DFT results

| compound | symmetry | lab value | theory | remark | result |
|---|---|---|---|---|---|
| Ba₄TeSe₃ | Pmmm | - | HSE06 | - | ion-clamped dielectric constant 4.83; optical refractive index 2.20; double refraction 0.002; normal-incidence reflectance below the band gap 0.140; α_el 40.6 Å³ per formula unit |
| Pd₃Mg₂O₈ | C2/m | - | r²SCAN | - | ion-clamped dielectric constant 6.78; vibrational part of the static dielectric constant 3.91; optical refractive index 2.60; double refraction 0.624; normal-incidence reflectance below the band gap 0.198; α_el 23.1 Å³ per formula unit |
| MoInBaF₆ | P-3 | - | r2SCAN+U and HSE06 | has imaginary modes | ion-clamped dielectric constant 2.87; optical refractive index 1.69; double refraction 0.053; normal-incidence reflectance below the band gap 0.066; α_el 14.6 Å³ per formula unit; highest infrared-active longitudinal optical mode frequency 508 1/cm |
| rock-salt BaSe | - | electronic permittivity = 4.97 (rock-salt), refractive index = 2.268 (B1, at 589 nm) | HSE06 | - | ion-clamped dielectric constant 4.70; optical refractive index 2.17; double refraction 0.000; normal-incidence reflectance below the band gap 0.136; α_el 9.51 Å³ per formula unit |
| TiZnBi₂O₆ | R3 | - | HSE06 | - | ion-clamped dielectric constant 5.39; min ω_opt(Γ) 77 1/cm; ω_max(Γ) with LO–TO splitting 717 1/cm |
| alpha-MoMnO₄ | - | refractive index = 2.11 (mean index, strongly birefringent) | r2SCAN+U and HSE06 | - | ion-clamped dielectric constant 3.65; vibrational part of the static dielectric constant 4.81; optical refractive index 1.91; double refraction 0.087; normal-incidence reflectance below the band gap 0.098; α_el 9.66 Å³ per formula unit |
| Zn₄Si₁₀O₂₃F₂ | C2 | - | r²SCAN | - | ion-clamped dielectric constant 2.35; min ω_opt(Γ) 40 1/cm; ω_max(Γ) with LO–TO splitting 1241 1/cm |
| Sc7V9O24 | P1 | - | r2SCAN+U and HSE06 | - | ion-clamped dielectric constant 4.49; vibrational part of the static dielectric constant 9.74; optical refractive index 2.12; double refraction 0.030; normal-incidence reflectance below the band gap 0.129; α_el 56.8 Å³ per formula unit |
| VInF₄ | C2/c | - | r2SCAN+U and HSE06 | - | ion-clamped dielectric constant 3.44; optical refractive index 1.85; double refraction 0.152; normal-incidence reflectance below the band gap 0.090; α_el 9.49 Å³ per formula unit; highest infrared-active longitudinal optical mode frequency 631 1/cm |
| Ag2Ga2Se3S | C2 | - | r2SCANh | - | ion-clamped dielectric constant 6.67; min ω_opt(Γ) 26 1/cm; ω_max(Γ) with LO–TO splitting 372 1/cm |
| Sm₃RbF₁₀ | Fm-3m | - | r²SCAN | - | ion-clamped dielectric constant 2.39; vibrational part of the static dielectric constant 6.11; optical refractive index 1.55; double refraction 0.000; normal-incidence reflectance below the band gap 0.046; α_el 15.8 Å³ per formula unit |
| Ba₄O₃F₂ | C2/m | - | HSE06 | - | ion-clamped dielectric constant 2.88; optical refractive index 1.70; double refraction 0.096; normal-incidence reflectance below the band gap 0.067; α_el 19.4 Å³ per formula unit |